DFT results

1. BiGaO3 in R3c: PET-OMAD-S (machine-learned potential) unit cell volume (hexagonal axes, 30 atoms) 361.1 Å³
2. Mo3SnS7Te in P3m1: r²SCAN+D3(BJ) volume of the unit cell (12 atoms) 237.9 Å³, volume per atom 19.82 Å³